Calculated properties

r2SCAN meta-GGA run on Ti3NbGa2 (P-3m1) finished: magnetic moment = 0.00 μB/formula unit
r2SCAN meta-GGA run on Na2Mn3BiO8 (R-3m) finished: magnetic moment = 0.00 μB/formula unit
DFT (PBE) run on Ti2Ni4Al3 (R-3m) finished: magnetic moment = 0.00 μB/formula unit
r2SCAN meta-GGA run on Bi2GeMoO8 (P21/m) finished: magnetic moment = 0.00 μB/formula unit